formula & space group & method & result \\
\hline
Mg₃Rh₄Sn₄ & Immm & r2SCAN & resistivity times mean free path along worst axis 19.2 ×10⁻¹⁶ Ω m² \\
CrO₈Ti₂V₂ & P1 & r²SCAN+U & density 4.64 g/cm³; energy above competing phases 22 meV/atom \\